First-principles data

At the DFT-LDA level, HfIrGa [F-43m] shows a formation energy of -0.60 eV atom⁻¹.